Simulation summary

Q: What does TM give for the neutral Ag vacancy (V$_\text{Ag}$) (site 2 of 3) in monoclinic Pd-Ag-Al compound Pd$_{3}$Ag$_{2}$Al [C2/m, monoclinic] (36-atom cell, from the pure elements) (remark: doubtful: it includes the strain energy of another functional's geometry)?
A: The formation energy is 0.9 eV.

Q: What does mBEEF give for neutral B at an interstitial site (B$_\text{i}$) in triclinic Mg-Pd-In compound Mg$_{5}$Pd$_{4}$In$_{4}$ [P$\bar{1}$, triclinic] (26-atom cell, from the pure elements) (remark: doubtful: it includes the strain energy of another functional's geometry)?
A: The formation energy is 2.5 eV.

Task: estimate the vdW-DF3-opt2 result for the neutral Ca vacancy (V$_\text{Ca}$) in rhombohedral Ca-Pt-Zn compound Ca$_{2}$Pt$_{3}$Zn [R$\bar{3}$m, rhombohedral] (24-atom cell, from the pure elements) (remark: doubtful: it includes the strain energy of another functional's geometry).
Answer: formation energy 2.4 eV

Task: estimate the DFT-r2SCAN result for the neutral Ru vacancy (V$_\text{Ru}$) in marcasite-type ruthenium diantimonide [Pnnm, orthorhombic] (Ru-rich).
Answer: formation energy 2.2 eV

Task: estimate the optPBE-vdW result for the neutral Se vacancy (V$_\text{Se}$) (site 4 of 7) in rhombohedral CdZn$_{6}$Se$_{7}$ (cadmium zinc selenide) [R3m, rhombohedral] (42-atom cell, from the pure elements) (remark: doubtful: it includes the strain energy of another functional's geometry).
Answer: formation energy 2.9 eV

Task: estimate the DFT-HSE06 result for a neutral Fe interstitial (Fe$_\text{i}$) in cubic Fr$_{2}$NaFeCl$_{6}$ (francium sodium iron chloride) [Fm$\bar{3}$m, cubic] (30-atom cell, from the pure elements) (remark: doubtful: it includes the strain energy of another functional's geometry).
Answer: formation energy -0.2 eV